Task: estimate the MACE-MPA-0 (machine-learned potential) result for Ag₇AuGa₂Sb (Cm, monoclinic).
Answer: conventional cell volume (22 atoms) 406.3 Å³

Task: estimate the SevenNet-0 (machine-learned potential) result for Ni4Ag (C2/m).
Answer: conventional cell volume (10 atoms) 122.1 Å³

Q: What does r²SCAN give for BaSrZr2O6 (Amm2)?
A: The conventional cell volume is 291.4 Å³, the number of formula units Z is 2 and the volume per atom is 14.57 Å³.

Task: estimate the WC result for YPdGa₂ (R-3m, rhombohedral).
Answer: conventional cell volume (hexagonal axes) 226.6 Å³ and number of formula units Z 3

Task: estimate the LDA result for TiRuIrSn (I-4m2).
Answer: conventional cell volume 119.9 Å³, number of atoms in the cell 8 and volume per atom 14.98 Å³

Q: What does r²SCAN give for Fe₂OCl₄ (P-1, triclinic)?
A: The conventional cell volume (7 atoms) is 181.3 Å³.

Task: estimate the r²SCAN result for Be₁₁C₄N₂ (R-3m, rhombohedral).
Answer: conventional cell volume (hexagonal axes, 51 atoms) 362.6 Å³ and volume per atom 7.110 Å³

Q: What does r2SCAN+rVV10 give for BaHgTe₂ (Pnma, orthorhombic)?
A: The conventional cell volume (Z = 4) is 590.7 Å³.

Task: estimate the SevenNet-0 (machine-learned potential) result for Li₃UO₄ (I4/mmm, tetragonal).
Answer: conventional cell volume 172.3 Å³ and number of formula units Z 2

Task: estimate the r2SCAN+rVV10 result for RbBe₂PuCl₈ (R-3, rhombohedral).
Answer: conventional cell volume (hexagonal axes, 36 atoms) 891.4 Å³

Task: estimate the LAK result for ZrTa3C4 (Cmmm).
Answer: conventional cell volume 188.1 Å³ and number of formula units Z 2

Q: What does GGA-PBEsol give for Ni₂SiO₄ (Fd-3m, cubic)?
A: The conventional cell volume is 516.1 Å³ and the number of formula units Z is 8.

Q: What does r2SCAN+U give for Mg2UMoO6 (R3)?
A: The conventional cell volume (hexagonal axes) is 360.3 Å³ and the number of atoms in the cell is 30.

Q: What does SCAN+rVV10 give for GeO2 (I-42d)?
A: The conventional cell volume is 184.8 Å³ and the number of formula units Z is 4.

Q: What does r²SCAN give for YPO₄ (Pnma, orthorhombic)?
A: The conventional cell volume (24 atoms) is 365.3 Å³.

Q: What does SCAN give for Na3Sn2ClF6 (R-3c)?
A: The conventional cell volume (hexagonal axes, 72 atoms) is 1192 Å³.

Task: estimate the B3LYP result for monoclinic GaTe (remark: it relaxed far from the starting structure).
Answer: conventional cell volume 1144 Å³ and number of formula units Z 12

Task: estimate the PET-OMAD-S (machine-learned potential) result for SiGe (P63/mmc).
Answer: conventional cell volume 70.34 Å³ and number of formula units Z 2

Task: estimate the r²SCAN result for La₃Mg₃Pt₂Au (P-62m, hexagonal).
Answer: conventional cell volume 216.1 Å³, number of formula units Z 1 and volume per atom 24.01 Å³

Task: estimate the PET-OMat-S (machine-learned potential) result for PdPt3Ni4Sn8 (I4mm).
Answer: conventional cell volume (Z = 2) 592.1 Å³ and volume per atom 18.50 Å³

Q: What does LDA give for Li₃NbO₄ (P6₃/mmc, hexagonal)?
A: The conventional cell volume is 158.7 Å³ and the number of formula units Z is 2.

Task: estimate the LDA result for Pb3ZnTe4 (P-43m).
Answer: conventional cell volume 326.6 Å³ and number of atoms in the cell 8

Q: What does r²SCAN give for rock-salt ScSe?
A: The conventional cell volume is 162.8 Å³ and the number of atoms in the cell is 8.

Q: What does r2SCAN+rVV10 give for Sc₂GaAl (Fm-3m, cubic)?
A: The conventional cell volume is 300.0 Å³, the number of formula units Z is 4 and the volume per atom is 18.75 Å³.

Task: estimate the r2SCAN+rVV10 result for SnV₂I₆ (R3m, rhombohedral).
Answer: conventional cell volume (hexagonal axes) 2833 Å³ and number of formula units Z 9

Task: estimate the r2SCAN+rVV10 result for RbAsCl6 (R-3).
Answer: conventional cell volume (hexagonal axes, 24 atoms) 618.5 Å³

Q: What does GGA-PBEsol give for Ca2Rh2Zn (Immm)?
A: The conventional cell volume (10 atoms) is 196.1 Å³ and the volume per atom is 19.61 Å³.

Task: estimate the SevenNet-l3i5+D3(BJ) (machine-learned potential) result for ferroelectric LiTaO₃ (R3c, rhombohedral).
Answer: conventional cell volume (hexagonal axes, 30 atoms) 318.8 Å³

Task: estimate the GGA-PBE result for Zn2SSe (Ima2).
Answer: conventional cell volume 697.6 Å³ and number of formula units Z 8

Task: estimate the GGA-PBEsol result for SrCu₃Ga (I4mm, tetragonal).
Answer: conventional cell volume (10 atoms) 177.0 Å³

Task: estimate the HSE result for NiZnSi (Pmmm, orthorhombic).
Answer: conventional cell volume (Z = 1) 41.97 Å³

Task: estimate the r2SCAN+rVV10 result for CsHgSb (P-6m2, hexagonal).
Answer: conventional cell volume 118.1 Å³, number of formula units Z 1 and volume per atom 39.38 Å³